DFT results

Calculations on TiCrN₂ (R3̄m) with PBEsol yield a cell volume V (hexagonal axes) of 106.2 Å³ and a number of atoms in the cell of 12.